Sn₃AsP₂ (I4/mmm); r²SCAN; DOS-weighted average of E − EF over occupied As 4p states: -3.47 eV; P 3p electron count per atom (filled states): 3.7; DOS-weighted average of E − EF over occupied P 3p states: -3.40 eV
Cm4SiS3 (I4/mmm); r²SCAN; DOS-weighted average of E − EF over occupied S 3p states: -4.87 eV
Cr₄In₂Cu₃Se₁₂ (C2/m); r²SCAN; DOS-weighted average of E − EF over occupied Cr 3d states: -2.05 eV; Se 4p electron count per atom (filled states): 4.6; DOS-weighted average of E − EF over occupied Se 4p states: -2.82 eV
Sn₄AsTe₂S (P2/m); r2SCAN+rVV10; DOS-weighted average of E − EF over occupied As 4p states: -3.13 eV; Te 5s electron count per atom (filled states): 1.8; DOS-weighted average of E − EF over occupied Te 5s states: -11.44 eV; Te 5p electron count per atom (filled states): 4.3; DOS-weighted average of E − EF over occupied Te 5p states: -2.99 eV; S 3p electron count per atom (filled states): 4.6
PuNiCaS₃ (Cmcm); r²SCAN; DOS-weighted average of E − EF over occupied S 3p states: -3.94 eV
IrSnAuS₃ (Cmcm); r²SCAN; DOS-weighted average of E − EF over occupied Ir 5d states: -3.09 eV; S 3p electron count per atom (filled states): 4.5; DOS-weighted average of E − EF over occupied S 3p states: -3.95 eV
La₆AsP₂Te₃ (C2/m); r2SCAN+rVV10; DOS-weighted average of E − EF over occupied As 4p states: -2.53 eV; P 3p electron count per atom (filled states): 3.8; DOS-weighted average of E − EF over occupied P 3p states: -2.64 eV; Te 5s electron count per atom (filled states): 1.6; DOS-weighted average of E − EF over occupied Te 5s states: -11.82 eV; Te 5p electron count per atom (filled states): 4.4
Ni₄YAs₂ (P4₂/mnm); r²SCAN; DOS-weighted average of E − EF over occupied As 4p states: -4.77 eV
Sn₆TeSe₃S₂ (C2/m); r2SCAN+rVV10; DOS-weighted average of E − EF over occupied Te 5p states: -3.08 eV; Se 4p electron count per atom (filled states): 4.5; DOS-weighted average of E − EF over occupied Se 4p states: -3.55 eV; S 3p electron count per atom (filled states): 4.6; DOS-weighted average of E − EF over occupied S 3p states: -3.75 eV
In₃Te (Imm2); r2SCAN+rVV10; DOS-weighted average of E − EF over occupied Te 5p states: -3.01 eV
CoMnY₂Ge₂C (Cm); r²SCAN; DOS-weighted average of E − EF over occupied Ge 4s states: -9.09 eV; Ge 4p electron count per atom (filled states): 3.1; DOS-weighted average of E − EF over occupied Ge 4p states: -3.05 eV; C 2p electron count per atom (filled states): 3.3; DOS-weighted average of E − EF over occupied C 2p states: -3.58 eV
La₂SbTe (P4/mmm); r2SCAN+rVV10; DOS-weighted average of E − EF over occupied Sb 5p states: -2.42 eV; Te 5s electron count per atom (filled states): 1.6; DOS-weighted average of E − EF over occupied Te 5s states: -12.15 eV; Te 5p electron count per atom (filled states): 4.4; DOS-weighted average of E − EF over occupied Te 5p states: -3.91 eV
CdEu₂As₂ (Cmc2₁); r2SCAN+rVV10; DOS-weighted average of E − EF over occupied As 4s states: -11.16 eV; As 4p electron count per atom (filled states): 4.0; DOS-weighted average of E − EF over occupied As 4p states: -2.87 eV
HfCrCuS₄ (P2₁/m); r²SCAN; DOS-weighted average of E − EF over occupied S 3p states: -3.81 eV
PtTa₂Se₄S₂ (C2/m); r2SCAN+rVV10; DOS-weighted average of E − EF over occupied S 3p states: -3.89 eV